Calculated properties

r2SCAN+rVV10 run on orthorhombic MoO3(100)/rhombohedral MoS2(0001) finished: work of separation = 0.249 J/m², shortest distance across = 3.06 Å, interface dipole = 1.41 eV
r2SCAN+rVV10 run on bcc Nb(110)/cubic BaZrO3(100) (remark: this method failed a lab check: work of separation) finished: work of separation = 1.66 J/m²